DFT results

R-3m HgIn(01-12) on R-3m RbDyS2(10-14)
functional: r2SCAN+rVV10
shortest interfacial contact distance: 2.71 Å
dipole-induced potential shift at the interface: 1.12 eV

KCu₂F₈ in #97
functional: DFT (r2SCAN)
calculated band gap E_g of the nonmetallic spin channel: 2.17 eV

Cd₃O₂S in #9
functional: r2SCAN with spin–orbit coupling
remark: The undoped crystal's own electrons and holes change the coefficient by 10 μV/K or more up to 10¹⁹ per cm³ at 600 K and up to 10²⁰ at 900 K, and the second set's often at heavier doping and lower temperature too. Those values, of which some even have their sign reversed, hang on the gap, and on giving electrons and holes the same relaxation time. r2SCAN usually makes a gap too narrow. HSE06 gives these bands a gap of 1.14 eV
undoped Seebeck coefficient along the third-best conducting direction at 300 K: -651 μV K⁻¹
undoped Seebeck coefficient along the third-best conducting direction at 600 K: -322 μV K⁻¹
undoped Seebeck coefficient along the third-best conducting direction at 900 K: -220 μV K⁻¹

Mg3In4Bi in C2/m
functional: DFT (r2SCAN)
optical dielectric constant (real part, 633 nm): -33
imaginary part of the dielectric function at 633 nm: 21

Pd₂Si in #189
functional: DFT (PBEsol)
formation energy: -0.76 eV/atom
measured: formation enthalpy = -240 kJ/mol, or -0.828 eV/atom (298 K)

TiRuZn in #107
functional: DFT (r2SCAN)
NN Ti–Ru separation: 2.58 Å
NN Ru–Zn separation: 2.68 Å

LaSb₃Te₇Se₂ in #20
functional: hybrid DFT (HSE06)
calculated smallest direct band-gap energy E_g,dir: 1.36 eV
calculated electronic band gap E_g with SOC included: 1.04 eV

ScVSi in #129
functional: DFT (r2SCAN)
bare conduction-electron plasma energy E_p: 3.37 eV
minimum unscreened ħω_p over polarizations: 2.56 eV
lowest plasmon excitation energy: 17.23 eV
solar absorptance of an opaque sample: 46 %
daylight transmission at 10 nm thickness: 22 %
width of the hyperbolic frequency range: 0.00 eV

Ba₄PdRe₂O₁₂ in #12
functional: hybrid DFT (HSE06)
calculated bandgap energy: 2.51 eV

Pd₅AgAu₁₂ in #12
functional: DFT (r2SCAN)
ω_p: 6.72 eV
v_F,rms: 9.82 ×10⁵ m/s
electrical resistivity times electron MFP: 11.0 ×10⁻¹⁶ Ω m²
smallest principal plasma frequency: 6.49 eV
maximum plasma frequency: 6.87 eV
figure of merit ρλ along the optimal transport axis: 10.7 ×10⁻¹⁶ Ω m²

Bi₁₂SnO₂₀ in #197
functional: DFT (r2SCAN)
single-crystal elastic constant C11: 126 GPa
single-crystal elastic constant C12: 27.0 GPa
single-crystal elastic constant C44: 26.1 GPa

Ni₄Zn₈In in #139
functional: DFT (r2SCAN)
Im ε_inter at ħω = 0.5 eV: 55
Im ε_inter at ħω = 0.75 eV: 23
Im ε_inter at ħω = 1 eV: 17
Im ε_inter at ħω = 1.25 eV: 18
Im ε_inter at ħω = 1.5 eV: 18
Im ε_inter at ħω = 2 eV: 16

InGaZnO₄ in #10, Si(Ga)-Si(Ga) pair, chemically ordered alloy
functional: DFT (r2SCAN)
lowest energy found relative to the nearest-neighbour configuration for defects 4.51 Å apart in charge state +2: 0.53 eV
lowest energy found relative to the nearest-neighbour configuration for defects 4.61 Å apart in charge state +2: 0.41 eV

Ti4CuZn in P4/mmm
functional: DFT (r2SCAN)
reflectivity (450 nm): 56 %
reflectivity (550 nm): 59 %
reflectivity (633 nm): 59 %
reflectivity (650 nm): 59 %

Nb₆AlTe in #200
functional: DFT (r2SCAN)
ħω_ph at 50% of cumulative ρ(77 K): 17 meV

Nb₂PtSe₂S₄ in #12
functional: r2SCAN+rVV10
average imaginary part of the interband relative permittivity (800–2500 nm): 3.8